Calculations on Be on B's site in Sr2BN2F (space group Pnma) (in the growth that favours it most) with r2SCAN with HSE06 band edges yield an E_form at the VBM (q = 0) of 2.04 eV and an E_form at the VBM (q = -1) of 3.06 eV.
With r2SCAN+rVV10 with HSE06 band edges, we obtain for a Br-for-S substitution in BiS2 (space group C2/m, no. 12) (site 4i at 0.16 0 0.84, in the growth that favours it most) an E_form at the VBM (q = +1) of -0.02 eV, an E_form at the VBM (q = 0) of 1.62 eV and an E_form at the VBM (q = -1) of 2.52 eV.
Calculations on a Be-on-Ge antisite defect in BeGeN2 (space group Pna2_1, no. 33) (in equilibrium with the phases into which the crystal would decompose) with r2SCAN with HSE06 band edges (remark: further charges may be stable) yield an E_form at the VBM (q = -1) of 4.65 eV and an E_form at the VBM (q = -2) of 6.22 eV.
Calculations on a La-for-Pb substitution in PbIBr (space group Pnma, no. 62) (in the growth that favours it most) with r2SCAN+rVV10 with HSE06 band edges (remark: further charges may be stable) yield an E_form at the VBM (q = +1) of -1.59 eV.
Calculations on a Sm-for-Sr substitution in cubic double perovskite Sr2AlNbO6 (in the growth that favours it most) with r2SCAN with HSE06 band edges (remark: further charges may be stable) yield an E_form at the VBM (q = +1) of -3.01 eV.
With r2SCAN+rVV10 with HSE06 band edges, we obtain for a Tb-on-Zn antisite defect in CsTbZnSe3 (space group Cmcm, no. 63) (in the growth that favours it most) (remark: further charges may be stable) an E_form at the VBM (q = +1) of 0.08 eV and an E_form at the VBM (q = -1) of 5.36 eV.
With r2SCAN with HSE06 band edges, we obtain for an O-for-N substitution in Zn2GeSiN4 (space group I-4, no. 82) (in equilibrium with the phases into which the crystal would decompose) (remark: further charges may be stable) an E_form at the VBM (q = +1) of -1.76 eV and an E_form at the VBM (q = -1) of 5.96 eV.
Calculations on S vacancy in GaS (space group P-6m2) (site 2g at 0 0 0.35, in the growth that favours it most) with r2SCAN+rVV10 with HSE06 band edges yield an E_form at the VBM (q = +2) of 2.26 eV, an E_form at the VBM (q = +1) of 1.82 eV, an E_form at the VBM (q = 0) of 1.59 eV, an E_form at the VBM (q = -1) of 3.25 eV and an E_form at the VBM (q = -2) of 5.40 eV.
Calculations on a La-for-Zn substitution in ZnSe (in the growth that favours it most) with r2SCAN with HSE06 band edges yield an E_form at the VBM (q = +1) of 0.47 eV and an E_form at the VBM (q = 0) of 2.87 eV.
Calculations on a F-for-Te substitution in BaAl2Te4 (space group P4/nbm, no. 125) (in the growth that favours it most) with r2SCAN+rVV10 with HSE06 band edges yield an E_form at the VBM (q = +1) of 0.28 eV, an E_form at the VBM (q = 0) of 2.08 eV and an E_form at the VBM (q = -1) of 4.20 eV.
With r2SCAN with HSE06 band edges, we obtain for a Ti-for-Li substitution in rhombohedral LiNbO3 (space group R3c, no. 161) (in the growth that favours it most) (remark: further charges may be stable) an E_form at the VBM (q = +3) of -11.27 eV and an E_form at the VBM (q = +2) of -7.36 eV.
Calculations on Sb vacancy in K2AgSb3O9 (space group Pn-3) (in the growth that favours it most) with r2SCAN with HSE06 band edges yield an E_form at the VBM (q = 0) of 8.30 eV, an E_form at the VBM (q = -1) of 8.94 eV, an E_form at the VBM (q = -2) of 11.05 eV, an E_form at the VBM (q = -3) of 14.29 eV and an E_form at the VBM (q = -4) of 17.60 eV.
Calculations on a native Y interstitial in SrY2O4 (space group Fd-3m, no. 227) (in the growth that favours it most) with r2SCAN with HSE06 band edges (remark: further charges may be stable) yield an E_form at the VBM (q = +2) of -4.25 eV and an E_form at the VBM (q = -1) of 11.85 eV.
Calculations on a Ca-for-Li substitution in Li2PtH6 (space group Fm-3m, no. 225) (in equilibrium with the phases into which the crystal would decompose) with r2SCAN with HSE06 band edges yield an E_form at the VBM (q = +1) of -3.00 eV and an E_form at the VBM (q = 0) of 0.87 eV.
With r2SCAN+rVV10 with HSE06 band edges, we obtain for an Ac-on-Zr antisite defect in Cs2Ac2ZrSe6 (space group C2/m, no. 12) (in the growth that favours it most) (remark: further charges may be stable) an E_form at the VBM (q = +1) of 1.83 eV and an E_form at the VBM (q = -1) of 1.72 eV.
With r2SCAN with HSE06 band edges, we obtain for a N-for-O substitution in ZnO (space group P6_3mc, no. 186) (site 2b at 1/3 2/3 0.96, in the growth that favours it most) (remark: further charges may be stable) an E_form at the VBM (q = 0) of 2.35 eV and an E_form at the VBM (q = -1) of 4.00 eV.
With r2SCAN+rVV10 with HSE06 band edges, we obtain for a Mg-for-Sc substitution in YSc2In3Se6 (space group C2/m, no. 12) (in the growth that favours it most) an E_form at the VBM (q = 0) of 0.16 eV and an E_form at the VBM (q = -1) of 0.16 eV.
Calculations on a missing Y atom in YSc2N3 (space group P-3m1, no. 164) (in the growth that favours it most) with r2SCAN with HSE06 band edges yield an E_form at the VBM (q = +3) of 5.31 eV, an E_form at the VBM (q = +2) of 5.84 eV, an E_form at the VBM (q = +1) of 6.39 eV and an E_form at the VBM (q = -3) of 6.49 eV.
With r2SCAN+rVV10 with HSE06 band edges, we obtain for P on Sb's site in CdSnSbP (space group Cc) (in the growth that favours it most) an E_form at the VBM (q = 0) of 0.13 eV and an E_form at the VBM (q = -1) of 1.48 eV.
Calculations on a Sb-for-Te substitution in sulvanite-type Cu3NbTe4 (in the growth that favours it most) with r2SCAN+rVV10 with HSE06 band edges yield an E_form at the VBM (q = 0) of 1.40 eV and an E_form at the VBM (q = -1) of 1.64 eV.
With r2SCAN with HSE06 band edges, we obtain for a Si-for-Ga substitution in Cu2InGaO4 (space group P-3m1, no. 164) (in the growth that favours it most) an E_form at the VBM (q = +1) of 1.20 eV and an E_form at the VBM (q = 0) of 2.99 eV.
Calculations on a Te-on-Mg antisite defect in MgTeO4 (space group P2/c, no. 13) (in equilibrium with the phases into which the crystal would decompose) with r2SCAN with HSE06 band edges (remark: further charges may be stable) yield an E_form at the VBM (q = +2) of -2.71 eV.
Calculations on F on O's site in Sr4AlNbO8 (space group P21/c) (site 4e at 0.16 0.7 0.02, in the growth that favours it most) with r2SCAN with HSE06 band edges (remark: further charges may be stable) yield an E_form at the VBM (q = +1) of -2.92 eV.
With r2SCAN with HSE06 band edges, we obtain for a Ti-for-Si substitution in HP2-SiS2 (site 4e at 0.37 0.13 0.0, in the growth that favours it most) an E_form at the VBM (q = 0) of 0.75 eV, an E_form at the VBM (q = -1) of 3.73 eV and an E_form at the VBM (q = -2) of 8.06 eV.